Formula, Space group, Theory, Remark, Result
ThPI, R-3m, r²SCAN, -, total moment μ_tot 0.00 μB per formula unit
Hf2Sc5CsTe12, C2/m, r2SCAN+rVV10, -, magnetic moment 0.00 μB per formula unit
α-Ta2C, -, r²SCAN, -, total spin moment 0.00 μB per formula unit
Hg2PCl2, C2/m, r2SCAN+rVV10, -, magnetic moment 0.00 μB per formula unit
RhIrSrO6, P312, AM05, other calculations of this phase find no net moment, net moment 1.24 μB/formula unit
HgRb2F4, I4/mmm, r2SCAN0, -, net magnetic moment 0.00 μB/formula unit
Mo2Co3Ag, P-6m2, r²SCAN, another spin order may be lower, magnetic moment per formula unit 4.04 μB
Sb2SiO5, Cmc21, r²SCAN, -, magnetic moment 0.00 μB/formula unit
GaCu3Ca4, Pmm2, GGA-PBEsol, -, net moment 0.00 μB/formula unit
RbBr3, Pnma, r2SCAN+rVV10, -, magnetic moment 0.00 μB/formula unit
Cu4WS5, F-43m, r2SCANh, -, total magnetic moment per formula unit 0.00 Bohr magnetons
La2OBr2, P-3m1, r2SCAN+rVV10, -, net magnetic moment 0.00 μB/formula unit
AuTb3O6, P-1, r²SCAN, 4f moments left out, net moment 0.00 μB/formula unit
Sb3AsTe6, R3m, r2SCAN+D4, -, net moment 0.00 μB/formula unit
TiSbTe4, P1, r2SCAN+rVV10, -, magnetic moment 0.00 μB/formula unit
Nb2CSe2, P-3m1, r2SCAN+rVV10, -, magnetic moment 0.00 μB/formula unit
ZnCuLiGeO4, Pc, r²SCAN, -, total spin moment per formula unit 0.00 μB
IrFe2, C2/m, DFT-LDA, -, magnetic moment 5.66 μB per formula unit
BeZnMg2S4, I-4, r²SCAN, -, total spin moment 0.00 μB per formula unit
Mo3ZnTe2Se2, P-1, r2SCANh, -, magnetic moment per formula unit 0.00 μB
orthorhombic CdKF3, -, r2SCAN+rVV10, -, total moment μ_tot 0.00 μB per formula unit
RbNbS3, Cmc21, r²SCAN, -, total moment μ_tot 0.00 μB per formula unit
U2AsN2, P-3m1, r²SCAN, -, magnetic moment 3.0 μB per formula unit
La2NiAlO6, R-3, GGA-PBE, another spin order may be lower, total magnetic moment per formula unit 1.0 μB